First-principles data

compound, symmetry, system, theory, remark, result
TiV₂PdN, P4/mmm, -, DFT-r2SCAN, -, titanium electric field gradient (V_zz) -6.72 ×10²¹ V/m²; EFG asymmetry (Ti) 0.13; size of the Ti NMR quadrupolar coupling C_Q 40.1 MHz; highest NQR transition frequency for Ti 8.58 MHz; vanadium electric field gradient (V_zz) -6.91 ×10²¹ V/m²; EFG asymmetry (V) 0.01
TaNb₂W, P4/mmm, -, DFT-r2SCAN, -, Im ε_inter at ħω = 3 eV 20; Im ε_inter at ħω = 5 eV 23
Ca3In2P4, C2/c, -, r²SCAN shifted to the HSE06 gap, -, static index of refraction (electronic only) 2.88; ε_inf 8.30; refractive index at a wavelength of 589 nm 3.34; Δn(λ → ∞) 0.090; birefringence Δn at 589 nm 0.097; lowest photon energy with direct absorption coefficient α_dir ≥ 1 μm⁻¹ 2.23 eV
YSi₂ (001) [I4₁/amd] deposited on Cu₂ZnSnS₄ (100) [I4̄], -, -, r²SCAN+rVV10 with HSE06 band edges, this method failed a lab check: a barrier's change between two metals on one substrate, electron Schottky barrier 0.684 eV; hole Schottky barrier 0.645 eV
V₂CoIrSi₂, P4̄m2, +1% uniaxial deformation along [110], PET-MAD-S 1.6 (machine-learned potential), -, ΔE vs. the undeformed cell 1.019 meV per atom; longitudinal stress in uniaxial tension (+) or compression (−) 2.172 GPa
Cm5Re2O12, C2/m, -, DFT-r2SCAN, -, calculated band gap 0.28 eV
LaCu₆P₂, P4/mmm, -, DFT-r2SCAN, -, La 5d orbital occupancy per atom 2.2; occupied La 5d band center relative to the Fermi level -3.19 eV; La 4f orbital occupancy per atom 0.2; occupied La 4f band center relative to the Fermi level -1.98 eV; Cu 3d orbital occupancy per atom 9.8; occupied Cu 3d band center relative to the Fermi level -3.19 eV
burpalite (Na₂CaZrSi₂O₇F₂), -, "F monovacancy, 4e Wyckoff site, (x, y, z) = (0.13, 0.61, 0.52)", DFT-HSE06, -, E(+/0) - E_VBM 5.42 eV; donor ionization energy (+/0) 1.31 eV; acceptor ionization energy (0/-) 6.71 eV; E_CBM - E(0/-) 0.03 eV
Cr5Se6, P-31c, -, DFT-r2SCAN, -, magnetisation μ_0M 0.96 T; spin polarisation P(E_F) 100 %
Ba₃Ga₂Si₄, C2/m, -, DFT-r2SCAN, "metallic, and in good metals electrons carry most of the heat", ratio of bulk to shear moduli (K/G) 1.31; speed of sound (longitudinal) 4.84 km s⁻¹; transverse wave speed c_T 2.98 km s⁻¹; average sound velocity 3.28 km s⁻¹; Debye temperature 330 K; minimum phonon thermal conductivity 0.68 W/mK
Ra₄AsBr₄, C2/m, -, r²SCAN+rVV10, -, formation energy -1.95 eV atom⁻¹
Ti2Ta3Nb2, C2/m, -, DFT-r2SCAN, -, D(E_F) with spin-orbit interaction 1.42 per eV per atom; cohesion energy calculated with SO coupling 6.33 eV atom⁻¹